| Crystal | Space group | Functional | Result |
|---|---|---|---|
| antifluorite sodium selenide | - | PET-MAD-S 1.6 (machine-learned potential) | unit cell volume 311.1 Å³; number of formula units Z 4 |
| Cu3 Pt2 Zn3 | Pmmm | r2SCAN meta-GGA | cell volume V (Z = 1) 105.0 Å³; volume per atom 13.13 Å³ |
| GaNbO4 | C2/m | BEEF-vdW | conventional cell volume 310.2 Å³; number of formula units Z 4 |
| TmFeO3 | Pnma | HSE06 hybrid DFT | volume of the conventional unit cell 218.2 Å³; number of formula units Z 4 |
| Cu1 V3 | Cmmm | r2SCAN meta-GGA | unit-cell volume (Z = 2) 102.1 Å³; volume per atom 12.76 Å³ |
| SnGeSeTe | R3m | DFT (PBEsol) | unit cell volume (hexagonal axes) 316.3 Å³; number of atoms in the cell 12; volume per atom 26.36 Å³ |
| KSiO2(OH) | P21 | r2SCAN+rVV10 | unit cell volume (Z = 2) 157.9 Å³ |
| NaGaTe2 | I-42d | r2SCAN meta-GGA | unit-cell volume (Z = 4) 541.9 Å³ |
| In3 Se4 V1 | I-43m | HSE06 hybrid DFT | volume of the unit cell (16 atoms) 459.1 Å³ |
| As2 B5 Bi2 Sb1 | R3m | HISS | unit cell volume (hexagonal axes) 503.7 Å³; number of formula units Z 3 |
| CsCl-type ruthenium aluminide | - | RPBE | unit cell volume (2 atoms) 27.52 Å³; volume per atom 13.76 Å³ |
| LiAlI4 (lithium tetraiodoaluminate) | Pmn21 | r2SCAN+rVV10 | unit cell volume (Z = 2) 433.0 Å³ |
| Ga3 Mg4 Mn3 | Cmcm | r2SCAN meta-GGA | unit cell volume 1406 Å³; number of formula units Z 8 |
| HfTiMoNi | F-43m | MACE-MPA-0 (machine-learned potential) | volume of the unit cell 254.1 Å³; number of formula units Z 4 |
| Mo2 Nb1 Ti1 | Imm2 | DFT (PBEsol) | volume of the conventional unit cell 127.0 Å³; number of formula units Z 2; volume per atom 15.87 Å³ |
| Mo4 Ta3 W5 | C2/m | r2SCAN meta-GGA | unit cell volume 389.8 Å³; number of formula units Z 2; volume per atom 16.24 Å³ |
| As1 Ga1 In5 N5 | Cm | GFN1-xTB (tight binding) | cell volume V (24 atoms) 424.0 Å³ |
| Mg2 S3 Te1 Zn2 | Pmmm | TM | cell volume V (8 atoms) 148.3 Å³ |
| Ge3 Ni3 Pt1 Si1 | Pm | SevenNet-0 (machine-learned potential) | unit cell volume (Z = 1) 112.6 Å³ |
| C7 Hf3 Si4 | R3m | DFT (PBEsol) | conventional cell volume (hexagonal axes) 526.2 Å³; number of formula units Z 3 |
| N3 Nb1 Ti1 W1 | Cm | PET-OMAD-S (machine-learned potential) | unit cell volume (12 atoms) 120.3 Å³ |
| Al1 N4 Y3 | R3m | optPBE-vdW | unit cell volume (hexagonal axes) 397.8 Å³; number of formula units Z 3; volume per atom 16.57 Å³ |
| Al1 Au2 | I41/amd | PET-OMAD-S (machine-learned potential) | cell volume V (12 atoms) 202.2 Å³ |
| arsenopyrite-type RuAsS | - | r2SCAN meta-GGA | unit cell volume (12 atoms) 195.0 Å³ |